Crystal & Symmetry & Method & Result \\
\hline
PbO & Pmn21 & DFT (LDA) & cell volume V 70.27 Å³; number of formula units Z 2 \\
C10H8AgCuN5O8 & P-1, #2 & r²SCAN+rVV10 & volume of the unit cell (Z = 2) 666.6 Å³ \\
vacancy-ordered double perovskite Cs2SnI6 & - & r²SCAN+D3 & unit cell volume (Z = 4) 1593 Å³; volume per atom 44.25 Å³ \\
Al4P3Sb & Amm2 & DFT-PBE & conventional cell volume (16 atoms) 367.7 Å³ \\